formula & space group & method & remark & result \\
\hline
Mg$_2$MnMoO$_6$ & P1 & r2SCAN+U and HSE06 & signs depend on the cell's orientation & piezoelectric stress coefficient (e21) 0.05 C/m²; piezoelectric stress coefficient (e22) 0.08 C/m²; piezoelectric stress coefficient (e23) -0.10 C/m²; piezoelectric stress coefficient (e24) 0.49 C/m²; piezoelectric stress coefficient (e25) -0.28 C/m²; piezoelectric stress coefficient (e26) -0.12 C/m² \\
Ba$_2$As$_6$O$_{11}$ & P1 & r2SCAN & signs depend on the cell's orientation & piezoelectric stress coefficient (e21) 0.15 C/m²; piezoelectric stress coefficient (e22) -0.32 C/m²; piezoelectric stress coefficient (e23) -0.28 C/m²; piezoelectric stress coefficient (e24) -0.24 C/m²; piezoelectric stress coefficient (e25) 0.00 C/m²; piezoelectric stress coefficient (e26) 0.42 C/m² \\
YInS$_2$ & R3m & r2SCAN+rVV10 and r2SCAN & signs depend on the cell's orientation & piezoelectric stress coefficient (e15) 0.47 C/m²; piezoelectric stress coefficient (e22) -0.39 C/m²; piezoelectric stress coefficient (e31) 1.17 C/m²; piezoelectric stress coefficient (e33) 1.49 C/m² \\
BaSi$_7$P$_{10}$ & P1 & r2SCAN & signs depend on the cell's orientation & piezoelectric stress coefficient (e21) 0.02 C/m²; piezoelectric stress coefficient (e22) 0.11 C/m²; piezoelectric stress coefficient (e23) -0.06 C/m²; piezoelectric stress coefficient (e24) 0.03 C/m²; piezoelectric stress coefficient (e25) -0.04 C/m²; piezoelectric stress coefficient (e26) 0.13 C/m² \\
BaAu2GeSe3S & P1 & r2SCAN+rVV10 and r2SCAN & signs depend on the cell's orientation & piezoelectric stress coefficient (e11) 0.06 C/m²; piezoelectric stress coefficient (e12) -0.11 C/m²; piezoelectric stress coefficient (e13) 0.17 C/m²; piezoelectric stress coefficient (e14) 0.05 C/m²; piezoelectric stress coefficient (e15) 0.00 C/m²; piezoelectric stress coefficient (e16) 0.08 C/m² \\
Li2CaSiO4 & I-42m & r2SCAN & signs depend on the cell's orientation & piezoelectric stress coefficient (e14) -0.45 C/m²; piezoelectric stress coefficient (e36) -1.41 C/m² \\
Cd$_5$OS$_4$ & I-4m2 & r2SCAN & signs depend on the cell's orientation & piezoelectric stress coefficient (e15) -0.43 C/m²; piezoelectric stress coefficient (e31) -0.43 C/m² \\
ZnTiN2 & Pna21 & r2SCAN & signs depend on the cell's orientation & piezoelectric stress coefficient (e15) -0.05 C/m²; piezoelectric stress coefficient (e24) 0.00 C/m²; piezoelectric stress coefficient (e31) 0.30 C/m²; piezoelectric stress coefficient (e32) 0.16 C/m²; piezoelectric stress coefficient (e33) -0.89 C/m² \\
Ag$_2$CdZn$_3$Ga$_2$S$_8$ & P1 & r2SCAN & signs depend on the cell's orientation & piezoelectric stress coefficient (e31) -0.02 C/m²; piezoelectric stress coefficient (e32) 0.02 C/m²; piezoelectric stress coefficient (e33) 0.00 C/m²; piezoelectric stress coefficient (e34) -0.06 C/m²; piezoelectric stress coefficient (e35) -0.13 C/m²; piezoelectric stress coefficient (e36) -0.01 C/m² \\
ZnIn$_2$Te$_4$ (zinc indium telluride) & I-4 & r2SCAN+rVV10 and r2SCAN & signs depend on the cell's orientation & piezoelectric stress coefficient (e14) -0.13 C/m²; piezoelectric stress coefficient (e15) 0.05 C/m²; piezoelectric stress coefficient (e31) 0.03 C/m²; piezoelectric stress coefficient (e36) -0.15 C/m² \\
Ag$_2$GeS$_3$ & Cc & r2SCAN & signs depend on the cell's orientation & piezoelectric stress coefficient (e11) -0.33 C/m²; piezoelectric stress coefficient (e12) 0.22 C/m²; piezoelectric stress coefficient (e13) 0.12 C/m²; piezoelectric stress coefficient (e15) -0.13 C/m²; piezoelectric stress coefficient (e24) -0.24 C/m²; piezoelectric stress coefficient (e26) 0.33 C/m² \\
SrScSi4N7 & P63mc & r2SCAN & signs depend on the cell's orientation & piezoelectric stress coefficient (e15) -0.01 C/m²; piezoelectric stress coefficient (e31) -0.13 C/m²; piezoelectric stress coefficient (e33) 0.17 C/m² \\
Rb$_2$TiF$_6$ (rubidium hexafluorotitanate) & P6$_3$mc & r2SCAN & signs depend on the cell's orientation & piezoelectric stress coefficient (e15) -0.02 C/m²; piezoelectric stress coefficient (e31) 0.09 C/m²; piezoelectric stress coefficient (e33) 0.11 C/m² \\
Se2S & P21 & r2SCAN+rVV10 and r2SCAN & signs depend on the cell's orientation & piezoelectric stress coefficient (e14) 0.07 C/m²; piezoelectric stress coefficient (e16) 0.04 C/m²; piezoelectric stress coefficient (e21) 0.03 C/m²; piezoelectric stress coefficient (e22) 0.13 C/m²; piezoelectric stress coefficient (e23) 0.06 C/m²; piezoelectric stress coefficient (e25) 0.09 C/m² \\
C$_4$H$_4$Li$_2$O$_6$ (lithium tartrate) & Cc & r2SCAN+rVV10 and r2SCAN & signs depend on the cell's orientation & piezoelectric stress coefficient (e11) 0.46 C/m²; piezoelectric stress coefficient (e12) 0.23 C/m²; piezoelectric stress coefficient (e13) 0.05 C/m²; piezoelectric stress coefficient (e15) -0.03 C/m²; piezoelectric stress coefficient (e24) -0.03 C/m²; piezoelectric stress coefficient (e26) 0.11 C/m² \\
Cu$_2$CrS$_4$ & P-42m & r2SCAN+rVV10 and r2SCAN & signs depend on the cell's orientation & piezoelectric stress coefficient (e14) 0.07 C/m²; piezoelectric stress coefficient (e36) 0.14 C/m² \\
Ba$_4$Lu$_6$O$_{13}$ & Iba2 & r2SCAN & signs depend on the cell's orientation & piezoelectric stress coefficient (e15) -0.15 C/m²; piezoelectric stress coefficient (e24) -0.12 C/m²; piezoelectric stress coefficient (e31) -0.24 C/m²; piezoelectric stress coefficient (e32) -0.59 C/m²; piezoelectric stress coefficient (e33) -0.30 C/m² \\
Ba$_3$B$_2$N$_4$ (barium nitridoborate) & P2$_1$2$_1$2$_1$ & r2SCAN & signs depend on the cell's orientation & piezoelectric stress coefficient (e14) -0.09 C/m²; piezoelectric stress coefficient (e25) -0.23 C/m²; piezoelectric stress coefficient (e36) -0.22 C/m² \\
TeSe$_3$O & P1 & r2SCAN+rVV10 and r2SCAN & signs depend on the cell's orientation & piezoelectric stress coefficient (e21) -0.14 C/m²; piezoelectric stress coefficient (e22) 0.94 C/m²; piezoelectric stress coefficient (e23) 0.80 C/m²; piezoelectric stress coefficient (e24) 0.25 C/m²; piezoelectric stress coefficient (e25) -0.09 C/m²; piezoelectric stress coefficient (e26) 0.20 C/m² \\
RhAsTe & P2$_1$3 & r2SCAN & signs depend on the cell's orientation & piezoelectric stress coefficient (e14) 0.17 C/m² \\
Ni$_2$GaS$_3$ & Cc & r2SCAN+U and PBEsol+U & signs depend on the cell's orientation & piezoelectric stress coefficient (e11) -0.44 C/m²; piezoelectric stress coefficient (e12) 0.13 C/m²; piezoelectric stress coefficient (e13) 0.40 C/m²; piezoelectric stress coefficient (e15) 0.06 C/m²; piezoelectric stress coefficient (e24) -0.09 C/m²; piezoelectric stress coefficient (e26) 0.32 C/m² \\
CaBi$_2$FeO$_6$ & R3 & r2SCAN+U and HSE06 & signs depend on the cell's orientation & piezoelectric stress coefficient (e11) -1.18 C/m²; piezoelectric stress coefficient (e14) -0.86 C/m²; piezoelectric stress coefficient (e15) -0.95 C/m²; piezoelectric stress coefficient (e22) -0.66 C/m²; piezoelectric stress coefficient (e31) -1.89 C/m²; piezoelectric stress coefficient (e33) -0.75 C/m² \\
LuP3O9 & Cc & r2SCAN & signs depend on the cell's orientation & piezoelectric stress coefficient (e31) 0.00 C/m²; piezoelectric stress coefficient (e32) 0.06 C/m²; piezoelectric stress coefficient (e33) -0.07 C/m²; piezoelectric stress coefficient (e35) -0.07 C/m² \\
Na$_3$P$_3$O$_6$N$_3$H$_3$·H$_2$O & C2 & r2SCAN & signs depend on the cell's orientation & piezoelectric stress coefficient (e14) -0.06 C/m²; piezoelectric stress coefficient (e16) 0.06 C/m²; piezoelectric stress coefficient (e21) -0.03 C/m²; piezoelectric stress coefficient (e22) 0.04 C/m²; piezoelectric stress coefficient (e23) 0.04 C/m²; piezoelectric stress coefficient (e25) 0.00 C/m² \\
Ag$_3$SiF$_7$ & Cm & r2SCAN & signs depend on the cell's orientation & piezoelectric stress coefficient (e11) -0.73 C/m²; piezoelectric stress coefficient (e12) -0.62 C/m²; piezoelectric stress coefficient (e13) 0.63 C/m²; piezoelectric stress coefficient (e15) -0.03 C/m²; piezoelectric stress coefficient (e24) -0.05 C/m²; piezoelectric stress coefficient (e26) -0.28 C/m² \\
GaAlTe$_2$ & P-6m2 & r2SCAN+rVV10 and r2SCAN & signs depend on the cell's orientation & piezoelectric stress coefficient (e22) 0.11 C/m² \\
GaVO4 & Pnc2 & r2SCAN & signs depend on the cell's orientation & piezoelectric stress coefficient (e15) -0.34 C/m²; piezoelectric stress coefficient (e24) 4.44 C/m²; piezoelectric stress coefficient (e31) 0.95 C/m²; piezoelectric stress coefficient (e32) 0.60 C/m²; piezoelectric stress coefficient (e33) 1.29 C/m² \\
AlPS$_4$ (aluminum thiophosphate) & P-42c & r2SCAN+rVV10 and r2SCAN & signs depend on the cell's orientation & piezoelectric stress coefficient (e14) 0.00 C/m²; piezoelectric stress coefficient (e36) -0.03 C/m² \\
Ag$_2$CdI$_4$ (silver cadmium iodide) & I-42m & r2SCAN+rVV10 and r2SCAN & signs depend on the cell's orientation & piezoelectric stress coefficient (e14) -0.21 C/m²; piezoelectric stress coefficient (e36) -0.24 C/m² \\
Al$_5$P$_3$S$_3$ & Pmm2 & r2SCAN & signs depend on the cell's orientation & piezoelectric stress coefficient (e15) -0.09 C/m²; piezoelectric stress coefficient (e24) -0.24 C/m²; piezoelectric stress coefficient (e31) 0.02 C/m²; piezoelectric stress coefficient (e32) -0.08 C/m²; piezoelectric stress coefficient (e33) 0.02 C/m² \\
Li$_3$Nb$_4$O$_{12}$ & P1 & r2SCAN and HSE06 & signs depend on the cell's orientation & piezoelectric stress coefficient (e31) -0.32 C/m²; piezoelectric stress coefficient (e32) -0.21 C/m²; piezoelectric stress coefficient (e33) -1.81 C/m²; piezoelectric stress coefficient (e34) 0.05 C/m²; piezoelectric stress coefficient (e35) -0.42 C/m²; piezoelectric stress coefficient (e36) -0.35 C/m² \\
beta-strontium aluminate & P6$_3$ & r2SCAN & signs depend on the cell's orientation & piezoelectric stress coefficient (e14) 0.10 C/m²; piezoelectric stress coefficient (e15) -0.01 C/m²; piezoelectric stress coefficient (e31) -0.01 C/m²; piezoelectric stress coefficient (e33) 0.02 C/m² \\